formula & space group & functional & result \\
\hline
Al$_{2}$GaP$_{3}$ & No. 9 & PET-OMAD-S (machine-learned potential) & cell volume V (24 atoms) 488.4 Å³ \\
Fe2Pd7 & Fmmm & EAM (force field) & cell volume V 507.0 Å³; number of atoms in the cell 36; volume per atom 14.08 Å³ \\
θ-Al2Cu & I4/mcm & EAM (force field) & cell volume V (12 atoms) 189.1 Å³; volume per atom 15.75 Å³ \\
NZr$_{2}$ & No. 136 & DFT-PBEsol & cell volume V 94.36 Å³; number of atoms in the cell 6 \\
HfPtSi & No. 189 & DFT-PBEsol & cell volume V (9 atoms) 142.5 Å³ \\
BeSiN2 & P21/m & DFT-PBE & cell volume V (8 atoms) 70.00 Å³ \\
ordered In$_{0.5}$Ga$_{0.5}$O & No. 155 & r²SCAN+rVV10 & cell volume V (hexagonal axes, 24 atoms) 349.4 Å³ \\
antifluorite Li$_{2}$O & - & MACE-MPA-0 (machine-learned potential) & cell volume V (12 atoms) 101.4 Å³; volume per atom 8.449 Å³ \\
In$_{2}$S$_{3}$ & No. 109 & AM05 & cell volume V (Z = 4) 621.0 Å³; volume per atom 31.05 Å³ \\
CLi$_{2}$N$_{2}$ & No. 166 & DFT-HSE06 & cell volume V (hexagonal axes) 159.2 Å³; number of atoms in the cell 15 \\
brizziite (NaO$_{3}$Sb) & - & DFT-HSE06 & cell volume V (hexagonal axes, 30 atoms) 391.5 Å³ \\
AlNb & No. 141 & DFT-PBEsol & cell volume V 132.1 Å³; number of formula units Z 4 \\
GeNbTa & No. 69 & mBEEF & cell volume V (24 atoms) 394.8 Å³ \\
Ag$_{2}$HgPbS$_{2}$SeTe & No. 1 & DFT-r2SCAN & cell volume V (8 atoms) 226.9 Å³ \\
Y9In3O2 & P-3m1 & MACE-MPA-0 (machine-learned potential) & cell volume V (Z = 1) 344.2 Å³ \\
AuBaP & No. 187 & DFT-PBEsol & cell volume V 223.9 Å³; number of atoms in the cell 9 \\
Pd$_{2}$SrY & No. 123 & DFT-r2SCAN & cell volume V (Z = 2) 187.5 Å³ \\
Ba$_{5}$F$_{19}$Fe$_{3}$ & No. 87 & r²SCAN+U & cell volume V (Z = 4) 1697 Å³ \\
PoSn & No. 216 & DFT-PBEsol & cell volume V 372.1 Å³; number of atoms in the cell 8; volume per atom 46.52 Å³ \\
CsH$_{2}$RbSSe & No. 13 & r²SCAN+rVV10 & cell volume V (Z = 4) 596.6 Å³ \\
L12 ScPd3 & Pm-3m & DFT-PBE & cell volume V (4 atoms) 64.59 Å³ \\
C$_{3}$Ti$_{3}$Zr & No. 63 & DFT-PBEsol & cell volume V (Z = 4) 334.8 Å³; volume per atom 11.96 Å³ \\
In2GaAl2Sb5 & Cm & rSCAN & cell volume V 631.3 Å³; number of atoms in the cell 20 \\
CsCl-type RuTi & - & DFT-r2SCAN & cell volume V 28.84 Å³; number of formula units Z 1 \\